r²SCAN with independent particles and HSE06's gap, at 589 nm gives AgBaP (P6_3/mmc) (gap: HSE06, wavelength: 589, thickness: 500) a n at 589 nm of 4.15 and a birefringence (λ = 589 nm) of 1.039.